orthorhombic Li2 Rb1 Sb1 (space group Pmmn, #59); DFT (r2SCAN); total magnetization per formula unit 0.00 μB